r²SCAN+U+rVV10 predicts that MnInO(AsO<sub>4</sub>) [P-1, no. 2] has a cell volume V of 404.2 Å³ and a number of formula units Z of 4. r²SCAN predicts that Sr<sub>8</sub>BiSb<sub>3</sub>O<sub>2</sub> [Amm2, no. 38] has a cell volume V of 872.2 Å³, a number of atoms in the cell of 28 and a volume per atom of 31.15 Å³. r²SCAN predicts that CsPbSb [Imm2, no. 44] has a cell volume V of 519.1 Å³, a number of atoms in the cell of 12 and a volume per atom of 43.26 Å³. optPBE-vdW gives Y<sub>3</sub>MnAl<sub>3</sub>Pb<sub>2</sub> [P-62m, no. 189] a cell volume V (9 atoms) of 205.0 Å³. PET-OMat-S (machine-learned potential) predicts that Cr3Ge [Fm-3m] has a cell volume V (16 atoms) of 204.7 Å³ and a volume per atom of 12.79 Å³. r²SCAN gives RuPtGaAl [F-43m, no. 216] a cell volume V of 220.0 Å³ and a number of atoms in the cell of 16. r²SCAN gives Sc2Fe2Al [Immm] (remark: doubtful) a cell volume V (10 atoms) of 169.6 Å³. MACE-MPA-0 (machine-learned potential) gives Pt<sub>6</sub>Si<sub>3</sub>Ge [C2/m, no. 12] a cell volume V of 311.7 Å³ and a number of formula units Z of 2. PET-MAD-S 1.6 (machine-learned potential) gives perovskite SrMoO<sub>3</sub> [Pm-3m, no. 221] a cell volume V (5 atoms) of 62.59 Å³. r²SCAN predicts that TiAu<sub>2</sub>Al [P4/mmm, no. 123] has a cell volume V (4 atoms) of 65.87 Å³ and a volume per atom of 16.47 Å³. PBEsol predicts that Au3InSn2 [P6/mmm] has a cell volume V (6 atoms) of 140.9 Å³ and a volume per atom of 23.48 Å³. r²SCAN+D4 gives GaTa<sub>52</sub>Se<sub>27</sub> [P1, no. 1] a cell volume V of 1631 Å³, a number of formula units Z of 1 and a volume per atom of 20.39 Å³. PBEsol gives Fe<sub>3</sub>Tl<sub>2</sub>B<sub>2</sub> [Cmmm, no. 65] a cell volume V (Z = 2) of 177.5 Å³ and a volume per atom of 12.68 Å³. r²SCAN+SOC predicts that In<sub>3</sub>Se [Imm2, no. 44] has a cell volume V of 218.9 Å³ and a number of atoms in the cell of 8. r²SCAN gives Y<sub>3</sub>Ru<sub>3</sub>Zn<sub>8</sub> [Immm, no. 71] a cell volume V of 481.0 Å³ and a number of formula units Z of 2. HSE06 predicts that Ca<sub>2</sub>CdPt<sub>4</sub>Ge<sub>3</sub> [P-4m2, no. 115] has a cell volume V (Z = 1) of 195.1 Å³.